crystal  space group  system  method  remark  result
tetragonal Ba$_{4}$BiSbO  I4mm, #107  -  r²SCAN and r²SCAN+rVV10  signs depend on the cell's orientation  lattice contribution to the linear electro-optic coefficient r$_{33}$ -2.00 pm/V; lattice contribution to the linear electro-optic coefficient r$_{51}$ 3.02 pm/V; lattice contribution to the linear electro-optic coefficient r$_{13}$ 2.08 pm/V
tetragonal Ti$_{5}$WAl$_{4}$  P4/mmm, #123  -  r2SCAN  -  formation energy from the elements -0.32 eV atom⁻¹
monoclinic Bi$_{2}$MgS$_{4}$  C2/m, #12  -  r2SCAN  -  elastic tensor component C$_{44}$ 1.5 GPa; elastic tensor component C$_{55}$ 25.0 GPa; elastic tensor component C$_{66}$ 32.1 GPa; elastic tensor component C$_{15}$ -2.2 GPa; elastic tensor component C$_{25}$ 2.1 GPa; elastic tensor component C$_{35}$ 1.0 GPa
monoclinic La$_{3}$Mg$_{7}$Ag$_{4}$  C2/m, #12  -  r2SCAN  -  average atomic basin volume of lanthanum from Bader analysis 27.1 Å³; average atomic basin volume of magnesium from Bader analysis 12.1 Å³; average atomic basin volume of silver from Bader analysis 43.9 Å³
monoclinic Sr$_{3}$La(CN$_{2}$)$_{2}$F$_{5}$  Cm, #8  -  r2SCAN  -  Fröhlich coupling constant α for electrons 8.05; dimensionless Fröhlich hole–phonon coupling constant 7.50; ⟨ħω_LO⟩ 45 meV
monoclinic C$_{12}$H$_{8}$N$_{4}$NiO$_{2}$  P2$_{1}$/c, #14  -  HSE06  -  calculated energy band gap 3.04 eV
Zr3N2  P-3m1  -  r2SCAN  -  reflectance (λ = 450 nm) 52 %; reflectance (λ = 550 nm) 64 %; reflectance (λ = 633 nm) 54 %; reflectance (λ = 650 nm) 53 %
tetragonal Zr$_{2}$AgAl$_{2}$  P4/mbm, #127  -  PBEsol  -  atomic volume 18.7 Å^3/atom
hexagonal Sc$_{2}$Mo$_{7}$C$_{9}$  P-6m2, #187  spin-orbit: if heavy  phonons alone in r²SCAN, at 300 K  -  resistivity due to electron-phonon scattering at 300 K 45.74 μΩ cm; electronic mean free path ℓ at T = 300 K from r²SCAN, with any spin–orbit coupling correction included 4.6 nm
hexagonal LaRhS  P-6m2, #187  -  r2SCAN  -  C$_{abs}$/V of a small sphere in water (400–700 nm) 13 μm²/μm³; C$_{abs}$/V of a small sphere in water (700–1350 nm) 2.2 μm²/μm³
Eu3Ta2N6  I4/mmm  -  r2SCAN  -  C$_{abs}$/V of a small sphere in water (400–700 nm) 7.5 μm²/μm³; C$_{abs}$/V of a small sphere in water (700–1350 nm) 3.8 μm²/μm³
monoclinic Ta$_{6}$Nb$_{3}$Te$_{2}$S$_{3}$  P2$_{1}$/m, #11  -  r2SCAN  -  formation energy from the elements -0.62 eV atom⁻¹